Crystal	Space group	Case	Functional	Remark	Result
Ag4Sb	I4/m	-	r2SCAN meta-GGA	-	bandwidth of hyperbolic dispersion 0.00 eV; average interband contribution to Im(ε) in the 800–2500 nm range 40
Zr2SbP	P63/mmc	-	r2SCAN meta-GGA	-	phonon cutoff energy 47 meV
AgInTe2	I-42d	In vacancy	r²SCAN+rVV10 with HSE06 band edges	further charges may be stable	acceptor ionization energy (-/0) 0.03 eV; transition level ε(-/0) measured down from the CBM 0.96 eV; transition level ε(3-/-) measured from the VBM 0.65 eV; transition level ε(3-/-) measured down from the CBM 0.34 eV
La3NS3	Pnma	-	HSE06 hybrid DFT	-	calculated minimum vertical gap between the valence and conduction bands 2.10 eV; calculated band gap with SOC 2.08 eV